compound & space group & functional & remark & result \\
\hline
Ca2GaBiP & P21/m & r²SCAN+rVV10 & - & cell volume V (Z = 2) 274.4 Å³ \\
Cu2TiBr6 & C2/m & r2SCAN & - & cell volume V (18 atoms) 510.3 Å³ \\
Ti4AgCu3 & Amm2 & PET-MAD-S 1.6 (machine-learned potential) & - & cell volume V (Z = 2) 237.5 Å³ \\
Cs2Mn7Sb4Te2 & Cmm2 & r²SCAN+rVV10 & - & cell volume V 879.0 Å³; number of formula units Z 2; volume per atom 29.30 Å³ \\
MgAs2O6 & P-31m & rSCAN & - & cell volume V 88.95 Å³; number of atoms in the cell 9 \\
Sr2Ni3Sn3O12 & C2 & r2SCAN & - & cell volume V 567.6 Å³; number of atoms in the cell 40 \\
HfZr2N3 & P-3m1 & PBEsol & - & cell volume V 69.90 Å³; number of atoms in the cell 6; volume per atom 11.65 Å³ \\
ZrVGe & P4/nmm & r2SCAN & - & cell volume V (Z = 2) 101.1 Å³ \\
ordered GeS0.2Te0.8 & R3m & r2SCAN & doubtful: two programs disagree under PBEsol & cell volume V (hexagonal axes) 1047 Å³; number of atoms in the cell 30 \\
Li2AuBi & Cmcm & r2SCAN & - & cell volume V (Z = 4) 339.0 Å³; volume per atom 21.19 Å³ \\
YbY2Se4 & Pnma & r²SCAN+rVV10 & - & cell volume V (Z = 4) 730.5 Å³ \\
NbBr2Cl2 & P-1 & r²SCAN+D4 & - & cell volume V 281.2 Å³; number of formula units Z 2 \\